DFT results

BeCd3Zn3Se7 [R3m] by PET-OMAD-S (machine-learned potential) -> volume of the conventional unit cell (hexagonal axes) 1006 Å³, number of formula units Z 3
Y2MnCoSi2 [P4/nmm] by DFT (r2SCAN) -> volume of the conventional unit cell 219.5 Å³, number of atoms in the cell 12